LaP7 (space group P21/c), (011) surface, ending in P (out of LaP2) over half a plane of P, 2 P, LaP (out of LaP2) and 2 P, from the bulk band edges / DFT (r2SCAN) / conduction band minimum below the vacuum level 4.33 eV